Task: estimate the PET-MAD-S 1.6 (machine-learned potential) result for Au8Ag2InGa in C2/m.
Answer: cell volume V 427.1 Å³, number of formula units Z 2 and volume per atom 17.79 Å³

Q: What does r2SCAN give for InOsO4 in P21212, orthorhombic?
A: The volume of the unit cell (Z = 2) is 140.4 Å³.

Q: What does r2SCAN give for Hf2Ga2C in P-3m1, trigonal?
A: The cell volume V is 80.80 Å³ and the number of formula units Z is 1.

Q: What does r2SCAN+rVV10 give for WAl2As4 in P1, triclinic?
A: The unit cell volume is 1146 Å³ and the number of atoms in the cell is 56.

Task: estimate the r2SCAN result for YPdP in F-43m, cubic.
Answer: cell volume V (12 atoms) 242.7 Å³

Task: estimate the r2SCAN result for Hf2Zr3N4 in P-3m1, trigonal.
Answer: unit-cell volume (Z = 1) 119.1 Å³

Task: estimate the HSE06 result for In3GaPAs3 in R3m, rhombohedral.
Answer: unit cell volume (hexagonal axes, 24 atoms) 634.1 Å³

Task: estimate the PBEsol result for Pt2PdNiSi4 in Pm, monoclinic.
Answer: cell volume V (Z = 1) 112.5 Å³

Q: What does WC give for Ni2AuAl in P4/mmm, tetragonal?
A: The unit cell volume (Z = 1) is 51.09 Å³ and the volume per atom is 12.77 Å³.

Q: What does r2SCAN+rVV10 give for kesterite-type Cu2ZnGeTe4?
A: The cell volume (16 atoms) is 428.0 Å³.

Task: estimate the PBEsol result for half-Heusler TiCoAs.
Answer: conventional cell volume 169.8 Å³ and number of formula units Z 4

Q: What does r2SCAN+SOC give for Cd3SnTe4 in I-42m, tetragonal?
A: The volume of the unit cell is 606.8 Å³ and the number of formula units Z is 2.

Task: estimate the r2SCAN+D3(BJ)-ATM result for NaH in Fm-3m.
Answer: unit cell volume (Z = 4) 107.3 Å³

Task: estimate the AM05 result for YNi2Ge2 in I4/mmm.
Answer: unit cell volume 156.5 Å³ and number of atoms in the cell 10

Q: What does PBE+U give for Ba3Mo2MnO9 in P63/mmc, hexagonal?
A: The unit cell volume is 432.9 Å³, the number of formula units Z is 2 and the volume per atom is 14.43 Å³.

Task: estimate the r2SCAN result for Ta4MoC4 in I4/m.
Answer: unit cell volume (18 atoms) 214.1 Å³

Task: estimate the rev-vdW-DF2 result for WS2F2 in Cmcm, orthorhombic (remark: doubtful: two programs disagree under rev-vdW-DF2).
Answer: cell volume V 408.7 Å³ and number of formula units Z 4

Q: What does PBE give for LaLiOS in P4/nmm, tetragonal?
A: The volume of the conventional unit cell (8 atoms) is 141.9 Å³.

Q: What does MACE-MPA-0 (machine-learned potential) give for KLaSn2O6 in C2/m?
A: The conventional cell volume (20 atoms) is 380.6 Å³.

Task: estimate the LDA result for zinc-blende aluminium nitride.
Answer: unit cell volume (Z = 4) 82.33 Å³

Task: estimate the WC result for Al5InN2As4 in P3m1, trigonal.
Answer: volume of the unit cell 230.2 Å³ and number of formula units Z 1

Q: What does PBEsol give for Ti3CN2 in I4/mmm, tetragonal?
A: The cell volume is 113.9 Å³ and the number of formula units Z is 2.

Q: What does r2SCAN give for Sc4O3N in Pm-3m?
A: The unit cell volume (Z = 1) is 88.32 Å³.

Task: estimate the HSE06 result for Ca3Y3As2PS3 in Cm.
Answer: cell volume V 573.8 Å³ and number of atoms in the cell 24